Compound  Space group  Functional  Remark  Result
rhombohedral GeSb2Te4  R3m  vdW-DF-cx  -  unit cell volume (hexagonal axes, 21 atoms) 637.6 Å³
tetragonal Na2AgLaO3  P4/mmm  r2SCAN+rVV10  -  unit cell volume 108.3 Å³; number of formula units Z 1
CaFe4Sb12  Im-3  PBE0  -  unit cell volume 790.5 Å³; number of atoms in the cell 34
trigonal Fe5AlH4  P-3m1  r2SCAN  -  unit cell volume 80.10 Å³; number of formula units Z 1
tetragonal Ti2TaCo3  P4/mmm  r2SCAN  -  unit cell volume (6 atoms) 82.32 Å³
trigonal MoTaSTe3  P3m1  PBE+D3(BJ)  -  unit cell volume (6 atoms) 138.3 Å³; volume per atom 23.05 Å³
Zn2AlO2N  Cmc21  r2SCANh  -  unit cell volume 268.8 Å³; number of formula units Z 4
scheelite-type NaReO4  -  PBEsol  -  unit cell volume 334.5 Å³; number of formula units Z 4; volume per atom 13.94 Å³
tetragonal Na4TeO5  I4  PET-OMAD-S (machine-learned potential)  -  unit cell volume 263.1 Å³; number of formula units Z 2
tetragonal La4Zn  I4/mmm  PBEsol  -  unit cell volume 304.7 Å³; number of atoms in the cell 10; volume per atom 30.47 Å³
Cd6Zn4Se2TeS7  Pm  PET-OMat-S (machine-learned potential)  -  unit cell volume 506.5 Å³; number of formula units Z 1
orthorhombic Cl  Fmmm  PET-MAD-S 1.6+D3(BJ) (machine-learned potential)  doubtful: it relaxed to a cell whose proportions differ from the given one's by over 8%  unit cell volume (8 atoms) 225.2 Å³; volume per atom 28.16 Å³
tetragonal ScGaN2  I4_1/amd  PBEsol  -  unit cell volume 167.2 Å³; number of formula units Z 4
NaCu3Se2  P-3m1  LDA  doubtful: it relaxed to a cell whose proportions differ from the given one's by over 8%  unit cell volume 120.7 Å³; number of formula units Z 1; volume per atom 20.11 Å³
tetragonal SrB2C2  I4/mcm  r2SCAN  -  unit cell volume 237.0 Å³; number of formula units Z 4; volume per atom 11.85 Å³
beta-MoSi2  -  HISS  -  unit cell volume 116.9 Å³; number of atoms in the cell 9; volume per atom 12.99 Å³
Mg2In6Sn  P-1  r2SCAN  -  unit cell volume 227.1 Å³; number of formula units Z 1; volume per atom 25.23 Å³
Hf2Ti3VN6  P-3m1  BEEF-vdW  -  unit cell volume 122.8 Å³; number of formula units Z 1
Sc4CSeS2  F222  PET-OMAD-S (machine-learned potential)  -  unit cell volume (32 atoms) 535.4 Å³
hexagonal ReB4  P6_3/mmc  vdW-DF-cx  -  unit cell volume (Z = 2) 80.30 Å³
monoclinic CaCu3Si2Ge2O12  C2/m  MACE-MPA-0 (machine-learned potential)  -  unit cell volume 372.0 Å³; number of atoms in the cell 40
orthorhombic FeSeO4  Pnma  r2SCAN+U  -  unit cell volume 311.0 Å³; number of formula units Z 4
monoclinic GaTiSbO6  P2_1/c  r2SCAN+rVV10  -  unit cell volume (Z = 4) 374.0 Å³; volume per atom 10.39 Å³
rhombohedral ScCr2AlO6  R3  PBEsol  -  unit cell volume (hexagonal axes) 292.6 Å³; number of formula units Z 3